Crystal, Symmetry, Functional, Unit cell volume (8 atoms) [Å³], Volume per atom [Å³]
SnCuS2, Pmna, MS-PBEl, 161.3, 20.16